Calculated properties

Crystal; Space group; Theory; Cell volume V (12 atoms) [Å³]
PbCuGeAs3; P1; HISS; 289.2